Hf5Si8Ta3 [Pmm2] by PET-OMat-S (machine-learned potential) → volume of the conventional unit cell 274.2 Å³, number of formula units Z 1
CoPtSi4 [P4/mmm] by SOGGA → volume of the conventional unit cell (6 atoms) 83.65 Å³
NbWMn2 [Fm-3m] by revTPSS → volume of the conventional unit cell (Z = 4) 215.6 Å³
O4TeTi [Cmmm] by SevenNet-l3i5 (machine-learned potential) → volume of the conventional unit cell 148.7 Å³, number of formula units Z 2